Simulation summary

Q: What does r²SCAN+rVV10 give for TiWO₅ (P4/nmm)?
A: The unit-cell volume (14 atoms) is 188.0 Å³ and the volume per atom is 13.43 Å³.